intermetallic Ti$_{4}$Mn$_{3}$Ir (Pmmm) was studied in r2SCAN, where its ΔE$_{hull}$ equals 14 meV/atom, its cohesive energy of the solid equals 4.84 eV per atom, its total density of states (TDOS) at E$_{F}$ equals 0.58 per eV per atom, its Sommerfeld constant without mass enhancement equals 10.96 mJ/(mol K²), its D$_{calc}$ equals 8.29 g/cm³ and its heat of formation with spin-orbit effects included equals -0.393 eV per atom.
Within r2SCAN, intermetallic Mg$_{5}$Ag$_{6}$ (Immm) is found to have a ΔE$_{hull}$ of 89 meV/atom, a cohesive energy of the solid of 2.45 eV per atom, a total density of states (TDOS) at E$_{F}$ of 0.33 per eV per atom, a Sommerfeld constant without mass enhancement of 8.6 mJ/(mol K²) and a D$_{calc}$ of 6.20 g/cm³.
Within r2SCAN, Co$_{3}$Ta$_{2}$Se$_{8}$ (cobalt tantalum selenide) (Pbam) is found to have a ΔE$_{hull}$ of 49 meV/atom, a cohesive energy of the solid of 4.45 eV per atom, a total density of states (TDOS) at E$_{F}$ of 0.20 per eV per atom, a Sommerfeld constant without mass enhancement of 6.2 mJ/(mol K²), a D$_{calc}$ of 6.91 g/cm³ and a heat of formation with spin-orbit effects included of -0.578 eV per atom.
Within PBEsol+DMFT, Ba$_{2}$CuAuO$_{4}$ (barium copper gold oxide) (P4/mmm) (-2% isotropic strain within the (100) plane) is found to have a γ of 20.928 mJ/(mol K²).
Within r²SCAN+rVV10, La4AsP2S (Imma) is found to have a ΔE$_{hull}$ of 5 meV/atom, a cohesive energy of the solid of 5.79 eV per atom, a total density of states (TDOS) at E$_{F}$ of 0.25 per eV per atom, a Sommerfeld constant without mass enhancement of 4.72 mJ/(mol K²) and a D$_{calc}$ of 5.47 g/cm³.
Ba2AuSb (Fm-3m) was studied in PET-OMAD-S (machine-learned potential), where its lowest zone-centre optic mode frequency (negative when imaginary) equals 35.19 cm-1, its isotropically averaged linear thermal expansion coefficient (TEC) at 300 K equals 23.43 ppm/K, its overall Grueneisen parameter (T = 300 K) equals 2.017, its C$_{p}$(300 K) equals 103.00 J/(mol K) and its S_298.15 equals 228.48 J/(mol K).
Within r2SCAN, Zr$_{4}$InC$_{2}$S (P-6m2) is found to have a ΔE$_{hull}$ of 0.0 meV/atom, a cohesive energy of the solid of 6.61 eV per atom, a total density of states (TDOS) at E$_{F}$ of 0.21 per eV per atom, a Sommerfeld constant without mass enhancement of 3.92 mJ/(mol K²) and a D$_{calc}$ of 6.55 g/cm³.
Within r2SCAN, CeLuSe2 (R-3m) is found to have a ΔE$_{hull}$ of 0.0 meV/atom, a cohesive energy of the solid of 5.32 eV per atom, a total density of states (TDOS) at E$_{F}$ of 0.66 per eV per atom, a Sommerfeld constant without mass enhancement of 6.20 mJ/(mol K²) and a D$_{calc}$ of 7.97 g/cm³.
intermetallic YIrAl (Pnma) was studied in r2SCAN, where its ΔE$_{hull}$ equals 0.0 meV/atom, its cohesive energy of the solid equals 5.96 eV per atom, its total density of states (TDOS) at E$_{F}$ equals 0.55 per eV per atom, its Sommerfeld constant without mass enhancement equals 3.90 mJ/(mol K²), its D$_{calc}$ equals 8.93 g/cm³ and its heat of formation with spin-orbit effects included equals -1.002 eV per atom.
Within PBEsol+DMFT, the (11-20) surface of Ru2Ir2CuAl3 (R-3m) (4.2 Å film) is found to have a γ of 33.880 mJ/(mol K²).
Within r2SCAN, Ti$_{3}$C$_{2}$Sb (P6$_{3}$/mmc) is found to have a ΔE$_{hull}$ of 0.0 meV/atom, a cohesive energy of the solid of 6.16 eV per atom, a total density of states (TDOS) at E$_{F}$ of 0.40 per eV per atom, a Sommerfeld constant without mass enhancement of 5.64 mJ/(mol K²), a D$_{calc}$ of 6.04 g/cm³ and a heat of formation with spin-orbit effects included of -0.852 eV per atom.
Tl$_{2}$MnCr$_{2}$Te$_{6}$ (thallium manganese chromium telluride) (C2/m) was studied in r²SCAN+rVV10, where its ΔE$_{hull}$ equals 22 meV/atom, its cohesive energy of the solid equals 3.19 eV per atom, its total density of states (TDOS) at E$_{F}$ equals 0.36 per eV per atom, its Sommerfeld constant without mass enhancement equals 9.3 mJ/(mol K²), its D$_{calc}$ equals 6.83 g/cm³ and its heat of formation with spin-orbit effects included equals -0.385 eV per atom.
calcium tetraborate (CaB$_{4}$O$_{7}$) (Pmn2$_{1}$) was studied in r2SCAN, where its heat capacity at 50 K and constant volume equals 11 J/(mol K), its heat capacity at 100 K and constant volume equals 40 J/(mol K), its heat capacity at 200 K and constant volume equals 98 J/(mol K), its heat capacity at 298 K and constant volume equals 150 J/(mol K), its heat capacity at 600 K and constant volume equals 238 J/(mol K) and its heat capacity at 1000 K and constant volume equals 274 J/(mol K). Experiment gives CaB4O7 (P21/c) a heat capacity of 157.9 J/(mol K) (298 K).
Within r2SCAN, Sc5Ru4Cu (P4/mmm) is found to have a ΔE$_{hull}$ of 14 meV/atom, a cohesive energy of the solid of 5.47 eV per atom, a total density of states (TDOS) at E$_{F}$ of 0.52 per eV per atom, a Sommerfeld constant without mass enhancement of 12.2 mJ/(mol K²) and a D$_{calc}$ of 7.00 g/cm³.
Within r2SCAN, TaNbPd2B2 (Amm2) is found to have a ΔE$_{hull}$ of 10 meV/atom, a cohesive energy of the solid of 6.49 eV per atom, a total density of states (TDOS) at E$_{F}$ of 0.40 per eV per atom, a Sommerfeld constant without mass enhancement of 5.64 mJ/(mol K²), a D$_{calc}$ of 11.32 g/cm³ and a heat of formation with spin-orbit effects included of -0.659 eV per atom.
intermetallic W$_{3}$Cr (Pm-3n) was studied in PET-OMAD-S (machine-learned potential), where its lowest zone-centre optic mode frequency (negative when imaginary) equals 113.1 cm-1, its isotropically averaged linear thermal expansion coefficient (TEC) at 300 K equals 4.549 ppm/K, its overall Grueneisen parameter (T = 300 K) equals 1.519, its C$_{p}$(300 K) equals 94.08 J/(mol K) and its S_298.15 equals 126.60 J/(mol K).